In experiments on CaMoO4 (powellite (scheelite type), I41/a), the density is 4.256 g/cm³ (298 K, X-ray density, X-ray diffraction).
Task: estimate the r2SCAN meta-GGA result for CaMoO4 in #141.
Answer: E_hull 43 meV/atom, cohesion energy 5.89 eV/atom and ρ_calc 3.72 g/cm3

Task: estimate the r2SCAN meta-GGA result for Cs6ZnF8 in #148.
Answer: E_hull 58 meV/atom, cohesion energy 3.63 eV/atom and ρ_calc 4.79 g/cm3

Task: estimate the r2SCAN meta-GGA result for CsBiMgF6 in #74.
Answer: E_hull 38 meV/atom, cohesion energy 4.19 eV/atom, ρ_calc 4.84 g/cm3 and E_form (SOC) -3.020 eV/atom

Task: estimate the r²SCAN+U result for MgFe2PdO6 in #146.
Answer: E_hull 34 meV/atom and ρ_calc 5.45 g/cm3